The (210) surface of Na4PbBi3 (space group Pmma) was studied in r²SCAN+rVV10, where its surface formation energy equals 0.48 J m-2.
hexagonal cadmium sulphide (space group No. 186) was studied in r2SCAN meta-GGA, where its CBM shift per unit temperature at 300 K excluding lattice expansion equals -0.22 meV/K, its zero-point renormalization of the conduction band minimum at fixed lattice parameters equals -36 meV and its electron–phonon renormalisation of the conduction band minimum at 300 K with fixed lattice parameters equals -87 meV.
1T-silicon ditelluride (-1.5% uniaxial strain along [11-20]) was studied in BEEF-vdW, where its cell volume per atom equals 29.3 A^3/atom.
tetragonal ordered Zr3In0.5Al0.5 (space group No. 123) was studied in r2SCAN meta-GGA, where its Zr 4d partial density of states at the Fermi level per eV per Zr atom equals 0.76, its In 5s partial density of states at the Fermi level per eV per In atom equals 0.014, its In 5p partial density of states at the Fermi level per eV per In atom equals 0.22 and its Al 3p partial density of states at the Fermi level per eV per Al atom equals 0.20.
Within r²SCAN+rVV10, monoclinic RbK2In3Br6 (space group No. 12) is found to have an average Bader volume per Rb atom of 28.9 Å3, an average Bader volume per K atom of 21.9 Å3, an average Bader volume per In atom of 32.7 Å3 and an average Bader volume per Br atom of 43.9 Å3.
Within r²SCAN with HSE06 band edges, Se at the S position in tetragonal strontium disulfide (space group No. 140) is found to have a spectral width of the emission at T = 300 K (h⁺ capture, initial q = -1) of 0.58 eV.
rhombohedral Sc8GeTe4Se3 (space group No. 166) was studied in r2SCAN meta-GGA (remark: metallic, and in good metals electrons carry most of the heat), where its ratio of bulk to shear moduli (K/G) equals 1.65, its longitudinal elastic wave velocity (vl) equals 5.05 km/s, its transverse sound velocity equals 2.92 km/s, its average acoustic velocity equals 3.25 km/s, its θD equals 340 K and its theoretical minimum κL equals 0.75 W m-1 K-1.
Within r²SCAN shifted to the HSE06 gap, rhombohedral Mg2ScCr3Se8 (space group No. 166) is found to have an index of refraction at 589 nm for light polarized perpendicular to the c-axis of 3.24 and a c-axis refractive index at 589 nm of 3.26.
Within r2SCAN meta-GGA, Sc8As3Te4Se (space group R-3m) is found to have a Vzz at the As nucleus of -0.35 ×10²¹ V/m², a quadrupole asymmetry parameter for arsenic of 0.54, an As quadrupolar coupling constant CQ (absolute value) of 2.62 MHz, a frequency of the uppermost As NQR line of 1.37 MHz, a Vzz at the Se nucleus of -1.20 ×10²¹ V/m² and a quadrupole asymmetry parameter for selenium of 0.00.
rhombohedral MgZn4Se2Te3 (space group No. 160) (+2% uniaxial strain along [1-100]) was studied in HSE06 hybrid DFT, where its softest optical mode frequency at q = 0 (negative if unstable) equals 28.73 cm⁻¹.
Within DFT-LDA, trigonal Na3CrCl6 (space group No. 163) is found to have a highest spin magnetic moment among all atomic sites of 2.705 μB.
tetragonal SrCa4Mg (space group No. 123) was studied in HSE06 hybrid DFT, where its softest optical mode frequency at q = 0 (negative if unstable) equals 59.19 cm⁻¹.